r2SCAN meta-GGA predicts that Ca2RuGa2 (Immm) has an absorption cross section per unit volume of a small sphere in water from 400 to 700 nm of 18 μm²/μm³ and an absorption cross section per unit volume of a small sphere in water from 700 to 1350 nm of 5.3 μm²/μm³.
r2SCAN meta-GGA predicts that Ga2Cu2Ba (C2/c) has an absorption cross section per unit volume of a small sphere in water from 400 to 700 nm of 20 μm²/μm³ and an absorption cross section per unit volume of a small sphere in water from 700 to 1350 nm of 5.9 μm²/μm³.
r2SCAN meta-GGA predicts that PtLa2P2 (P6_3/mmc) has an absorption cross section per unit volume of a small sphere in water from 400 to 700 nm of 12 μm²/μm³ and an absorption cross section per unit volume of a small sphere in water from 700 to 1350 nm of 4.7 μm²/μm³.
r2SCAN meta-GGA predicts that PtCo2MnN (P4/mmm) has an absorption cross section per unit volume of a small sphere in water from 400 to 700 nm of 13 μm²/μm³ and an absorption cross section per unit volume of a small sphere in water from 700 to 1350 nm of 4.8 μm²/μm³.
r2SCAN meta-GGA predicts that Au2Ag3Ca4 (P-3m1) has an absorption cross section per unit volume of a small sphere in water from 400 to 700 nm of 38 μm²/μm³ and an absorption cross section per unit volume of a small sphere in water from 700 to 1350 nm of 4.7 μm²/μm³.
r2SCAN meta-GGA gives Hf2GaAl5 (Pbam) an absorption cross section per unit volume of a small sphere in water from 400 to 700 nm of 16 μm²/μm³ and an absorption cross section per unit volume of a small sphere in water from 700 to 1350 nm of 4.6 μm²/μm³.
r2SCAN meta-GGA gives In3AuPt2La3 (P-62m) an absorption cross section per unit volume of a small sphere in water from 400 to 700 nm of 17 μm²/μm³ and an absorption cross section per unit volume of a small sphere in water from 700 to 1350 nm of 4.3 μm²/μm³.
r2SCAN+rVV10 gives TaBaP (P4/nmm) an absorption cross section per unit volume of a small sphere in water from 400 to 700 nm of 15 μm²/μm³ and an absorption cross section per unit volume of a small sphere in water from 700 to 1350 nm of 11 μm²/μm³.
r2SCAN meta-GGA gives Ni3Mn (Cmmm) an absorption cross section per unit volume of a small sphere in water from 400 to 700 nm of 16 μm²/μm³ and an absorption cross section per unit volume of a small sphere in water from 700 to 1350 nm of 5.0 μm²/μm³.
r2SCAN meta-GGA gives TiSiAs (P4/nmm) an absorption cross section per unit volume of a small sphere in water from 400 to 700 nm of 7.9 μm²/μm³ and an absorption cross section per unit volume of a small sphere in water from 700 to 1350 nm of 5.8 μm²/μm³.
r2SCAN meta-GGA predicts that Cu2RhLa8 (C2/m) has an absorption cross section per unit volume of a small sphere in water from 400 to 700 nm of 17 μm²/μm³ and an absorption cross section per unit volume of a small sphere in water from 700 to 1350 nm of 3.8 μm²/μm³.
r2SCAN meta-GGA gives PdCoMn2 (P4/mmm) an absorption cross section per unit volume of a small sphere in water from 400 to 700 nm of 16 μm²/μm³ and an absorption cross section per unit volume of a small sphere in water from 700 to 1350 nm of 6.8 μm²/μm³.
r2SCAN+rVV10 predicts that Bi3InPd4Sr2 (P-4m2) has an absorption cross section per unit volume of a small sphere in water from 400 to 700 nm of 30 μm²/μm³ and an absorption cross section per unit volume of a small sphere in water from 700 to 1350 nm of 5.9 μm²/μm³.
r2SCAN meta-GGA gives AlIn2MgBa (I-4m2) an absorption cross section per unit volume of a small sphere in water from 400 to 700 nm of 13 μm²/μm³ and an absorption cross section per unit volume of a small sphere in water from 700 to 1350 nm of 5.3 μm²/μm³.
r2SCAN meta-GGA predicts that ZnRu3Hf4 (Pmmm) has an absorption cross section per unit volume of a small sphere in water from 400 to 700 nm of 12 μm²/μm³ and an absorption cross section per unit volume of a small sphere in water from 700 to 1350 nm of 3.2 μm²/μm³.
r2SCAN meta-GGA predicts that AuIr5Y6 (Immm) has an absorption cross section per unit volume of a small sphere in water from 400 to 700 nm of 25 μm²/μm³ and an absorption cross section per unit volume of a small sphere in water from 700 to 1350 nm of 4.7 μm²/μm³.
r2SCAN meta-GGA predicts that Al2AuIr2NiTi2 (P-4m2) has an absorption cross section per unit volume of a small sphere in water from 400 to 700 nm of 11 μm²/μm³ and an absorption cross section per unit volume of a small sphere in water from 700 to 1350 nm of 2.9 μm²/μm³.
r2SCAN meta-GGA gives BaPdPt2Ga4 (R-3m) an absorption cross section per unit volume of a small sphere in water from 400 to 700 nm of 27 μm²/μm³ and an absorption cross section per unit volume of a small sphere in water from 700 to 1350 nm of 4.3 μm²/μm³.
r2SCAN meta-GGA gives Zn2EuP2 (P-3m1) an absorption cross section per unit volume of a small sphere in water from 400 to 700 nm of 5.6 μm²/μm³ and an absorption cross section per unit volume of a small sphere in water from 700 to 1350 nm of 2.7 μm²/μm³.
r2SCAN meta-GGA gives IrOsSc2 (Fm-3m) an absorption cross section per unit volume of a small sphere in water from 400 to 700 nm of 15 μm²/μm³ and an absorption cross section per unit volume of a small sphere in water from 700 to 1350 nm of 8.2 μm²/μm³.
r2SCAN meta-GGA gives SnAu2Rb2 (C2/c) an absorption cross section per unit volume of a small sphere in water from 400 to 700 nm of 24 μm²/μm³ and an absorption cross section per unit volume of a small sphere in water from 700 to 1350 nm of 7.3 μm²/μm³.
r2SCAN meta-GGA predicts that Ag4Cu2Sr3 (C2/m) has an absorption cross section per unit volume of a small sphere in water from 400 to 700 nm of 30 μm²/μm³ and an absorption cross section per unit volume of a small sphere in water from 700 to 1350 nm of 9.3 μm²/μm³.
r2SCAN meta-GGA gives Y6RhCu5 (Cmmm) an absorption cross section per unit volume of a small sphere in water from 400 to 700 nm of 28 μm²/μm³ and an absorption cross section per unit volume of a small sphere in water from 700 to 1350 nm of 7.2 μm²/μm³.
r2SCAN meta-GGA predicts that Pt2AuAl4 (C2/m) has an absorption cross section per unit volume of a small sphere in water from 400 to 700 nm of 21 μm²/μm³ and an absorption cross section per unit volume of a small sphere in water from 700 to 1350 nm of 5.3 μm²/μm³.